r²SCAN predicts that the 155Gd Mössbauer effect in GdTa7O19 in P-6c2 has an isomer shift against a source in SmPd3 (Gd) of 0.63 mm/s, a quadrupole coupling (Gd) of 0.31 mm/s, a field gradient Vzz (Gd) of 0.70 ×10²¹ V/m² and a field gradient's asymmetry (Gd) of 0.00.

r²SCAN gives the 155Gd Mössbauer effect in GdAg2FeO4 in P-3m1 an isomer shift against a source in SmPd3 (Gd) of 0.42 mm/s, a quadrupole coupling (Gd) of 3.43 mm/s, a field gradient Vzz (Gd) of 7.80 ×10²¹ V/m² and a field gradient's asymmetry (Gd) of 0.07.

r²SCAN gives the 155Gd Mössbauer spectrum of GdSi2 in I41/amd an isomer shift against a source in SmPd3 (Gd) of 0.67 mm/s, a quadrupole coupling (Gd) of 0.84 mm/s, a field gradient Vzz (Gd) of 1.91 ×10²¹ V/m² and a field gradient's asymmetry (Gd) of 0.07.

r²SCAN gives the 155Gd Mössbauer spectrum of GdRh4B4 in P42/nmc an isomer shift against a source in SmPd3 (Gd) of 0.51 mm/s, a quadrupole coupling (Gd) of -5.14 mm/s, a field gradient Vzz (Gd) of -11.7 ×10²¹ V/m² and a field gradient's asymmetry (Gd) of 0.00.